{"compound": "SnMo3Se8", "space_group": "Pmm2", "method": "GFN1-xTB (tight binding)", "remark": "doubtful: it relaxed to a cell whose proportions differ from the given one's by over 8%", "unit-cell volume (Z = 1) [Å³]": 244.2}
{"compound": "Al2In3As3Sb2", "space_group": "R3m", "method": "HISS", "unit-cell volume (hexagonal axes) [Å³]": 847.6, "number of formula units Z": 3, "volume per atom [Å³]": 28.25}
{"compound": "AlSb", "space_group": "Pmmn", "method": "PBE", "unit-cell volume (4 atoms) [Å³]": 95.23}
{"compound": "PbZrCa2O6", "space_group": "R3", "method": "SevenNet-l3i5 (machine-learned potential)", "unit-cell volume (hexagonal axes) [Å³]": 425.3, "number of atoms in the cell": 30}
{"compound": "Mg3BeS4", "space_group": "I-42m", "method": "r²SCAN", "unit-cell volume (Z = 2) [Å³]": 324.9}
{"compound": "NaSbTeSe", "space_group": "Cm", "method": "HSE06+D3", "unit-cell volume (8 atoms) [Å³]": 220.2}
{"compound": "Pd7Np", "space_group": "Fm-3m", "method": "r²SCAN", "unit-cell volume (32 atoms) [Å³]": 516.2}
{"compound": "Al2B2P2O11", "space_group": "Imm2", "method": "PBE", "unit-cell volume (Z = 2) [Å³]": 751.4}
{"compound": "CsNO2", "space_group": "Imm2", "method": "r2SCAN+rVV10", "unit-cell volume [Å³]": 196.2, "number of formula units Z": 2}
{"compound": "Hg3Au", "space_group": "Pm-3m", "method": "PBE", "unit-cell volume [Å³]": 90.54, "number of formula units Z": 1, "volume per atom [Å³]": 22.64}
{"compound": "Ni3Ti", "space_group": "Pmmn", "method": "PET-OMat-S (machine-learned potential)", "unit-cell volume (Z = 2) [Å³]": 94.00}
{"compound": "Eu2CrMnSb4", "space_group": "Imm2", "method": "PET-OMat-S (machine-learned potential)", "unit-cell volume [Å³]": 420.9, "number of atoms in the cell": 16}
{"compound": "AlAu2Eu2", "space_group": "P4/mbm", "method": "PBE+U", "unit-cell volume [Å³]": 261.9, "number of atoms in the cell": 10}
{"compound": "NaLu2HF6", "space_group": "Cm", "method": "r²SCAN", "unit-cell volume [Å³]": 233.4, "number of formula units Z": 2}
{"compound": "SnAl2BaO6", "space_group": "R32", "method": "rigid-ion Morse (force field)", "unit-cell volume (hexagonal axes) [Å³]": 331.8, "number of formula units Z": 3}
{"compound": "Mo3SnS2Se6", "space_group": "P3m1", "method": "rev-vdW-DF2", "unit-cell volume [Å³]": 250.5, "number of atoms in the cell": 12, "volume per atom [Å³]": 20.88}
{"compound": "RhSc6As2", "space_group": "P-62m", "method": "SevenNet-0 (machine-learned potential)", "unit-cell volume [Å³]": 180.1, "number of atoms in the cell": 9, "volume per atom [Å³]": 20.01}
{"compound": "Mo2TiSi6", "space_group": "C222", "method": "r²SCAN", "unit-cell volume (Z = 2) [Å³]": 243.1}
{"compound": "Pb3MgSe3Te", "space_group": "R3m", "method": "MACE-MPA-0 (machine-learned potential)", "unit-cell volume (hexagonal axes) [Å³]": 810.0, "number of formula units Z": 3}
{"compound": "SnGe4C", "space_group": "P3m1", "method": "PET-OMAD-S (machine-learned potential)", "unit-cell volume (6 atoms) [Å³]": 124.1}
{"compound": "GaCeO3", "space_group": "R-3c", "method": "HSE06", "unit-cell volume (hexagonal axes, Z = 6) [Å³]": 348.0}
{"compound": "PdPt2Fe", "space_group": "Pmmm", "method": "EAM (force field)", "unit-cell volume [Å³]": 55.26, "number of atoms in the cell": 4, "volume per atom [Å³]": 13.81}
{"compound": "Pt2MnTi", "space_group": "I4/mmm", "method": "PBEsol", "unit-cell volume (Z = 2) [Å³]": 114.9}
{"compound": "Ta4CuAgAl6", "space_group": "C2/m", "method": "r2SCAN+rVV10", "unit-cell volume (Z = 2) [Å³]": 377.9}
{"compound": "Mg3Li2Rb2H2F8", "space_group": "I4/mmm", "method": "r2SCAN+rVV10", "unit-cell volume [Å³]": 396.8, "number of formula units Z": 2}
{"compound": "Cu4AuPd5", "space_group": "Amm2", "method": "SevenNet-0 (machine-learned potential)", "unit-cell volume (20 atoms) [Å³]": 287.0, "volume per atom [Å³]": 14.35}
{"compound": "Sc2Al4WO12", "space_group": "R-3", "method": "r²SCAN", "unit-cell volume (hexagonal axes) [Å³]": 558.0, "number of formula units Z": 3}
{"compound": "Pt5Mn3", "space_group": "Cmmm", "method": "r²SCAN", "unit-cell volume [Å³]": 237.6, "number of atoms in the cell": 16}
{"compound": "WNb", "space_group": "Pm-3m", "method": "PW91", "unit-cell volume (2 atoms) [Å³]": 33.88}
{"compound": "Ta2VPd9", "space_group": "P4/mmm", "method": "r²SCAN", "unit-cell volume (12 atoms) [Å³]": 182.0}
{"compound": "TiKO2", "space_group": "R-3m", "method": "PBE", "unit-cell volume (hexagonal axes) [Å³]": 153.8, "number of formula units Z": 3}
{"compound": "Cu8Pt2Rh", "space_group": "C2/m", "method": "MACE-MPA-0 (machine-learned potential)", "unit-cell volume (Z = 2) [Å³]": 285.1}